Simulation summary

formula	symmetry	theory	remark	result
LaMg2GaSi	I4mm, no. 107	r²SCAN	-	convex hull distance ΔE_hull 15 meV/atom; cohesive energy per atom 3.48 eV atom⁻¹; electronic DOS g(EF) 0.40 per eV per atom; bare Sommerfeld coefficient 4.70 mJ/(mol K²); mass density 4.27 g/cm3
TaRuZn	Cmcm	r²SCAN	-	convex hull distance ΔE_hull 78 meV/atom; cohesive energy per atom 5.53 eV atom⁻¹; electronic DOS g(EF) 0.36 per eV per atom; bare Sommerfeld coefficient 2.52 mJ/(mol K²); mass density 12.44 g/cm3; formation energy per atom including spin-orbit coupling -0.289 eV atom⁻¹
LaNi3Ge2	P63/mmc, no. 194	r²SCAN	-	convex hull distance ΔE_hull 11 meV/atom; cohesive energy per atom 4.85 eV atom⁻¹; electronic DOS g(EF) 0.58 per eV per atom; bare Sommerfeld coefficient 8.22 mJ/(mol K²); mass density 7.88 g/cm3
Y8AuTe4Se3	R-3m	r2SCAN+rVV10	-	convex hull distance ΔE_hull 19 meV/atom; cohesive energy per atom 5.23 eV atom⁻¹; electronic DOS g(EF) 0.52 per eV per atom; bare Sommerfeld coefficient 19.5 mJ/(mol K²); mass density 6.41 g/cm3; formation energy per atom including spin-orbit coupling -1.693 eV atom⁻¹
TbAu2Si2	I4/mmm, no. 139	r²SCAN	4f levels left out	convex hull distance ΔE_hull 1 meV/atom; electronic DOS g(EF) 0.23 per eV per atom; bare Sommerfeld coefficient 2.70 mJ/(mol K²); mass density 11.01 g/cm3; formation energy per atom including spin-orbit coupling -0.611 eV atom⁻¹
CaY2Cu2	P4/mbm	r²SCAN	-	convex hull distance ΔE_hull 102 meV/atom; cohesive energy per atom 3.71 eV atom⁻¹; electronic DOS g(EF) 1.11 per eV per atom; bare Sommerfeld coefficient 13.05 mJ/(mol K²); mass density 4.72 g/cm3
VMo2Ir3	Pmmm	r²SCAN	-	convex hull distance ΔE_hull 39 meV/atom; cohesive energy per atom 6.61 eV atom⁻¹; electronic DOS g(EF) 0.69 per eV per atom; bare Sommerfeld coefficient 9.72 mJ/(mol K²); mass density 15.75 g/cm3; formation energy per atom including spin-orbit coupling -0.389 eV atom⁻¹
ZrFe	Cmcm, no. 63	r²SCAN	-	convex hull distance ΔE_hull 171 meV/atom; cohesive energy per atom 5.16 eV atom⁻¹; electronic DOS g(EF) 0.94 per eV per atom; bare Sommerfeld coefficient 4.42 mJ/(mol K²); mass density 6.97 g/cm3